First-principles data

BiAl₂Sb in I4̄2d, temperature: 600 K by r2SCAN+rVV10 => lattice thermal conductivity 7.7 W/(m K), isotopically pure lattice thermal conductivity 7.8 W/(m K), lattice thermal conductivity in 100 nm grains 3.6 W/(m K), lattice thermal diffusivity 5.8 mm²/s, isochoric heat capacity 1.33 MJ/(m³ K), heat capacity weighted anharmonic linewidth percent of frequency 0.81
Mo₂AgLaO₈ in I4̄, (001)-plane biaxial strain: -1.5% by r2SCAN+rVV10 => volume 13 Å³/atom
BaLaPdPt in Pmmn by r2SCAN+rVV10 => energy of formation -0.9 eV/atom
SnAsSe in Pnna by r2SCAN+rVV10 => hole mass (harmonic mean over directions) 0.540 m_e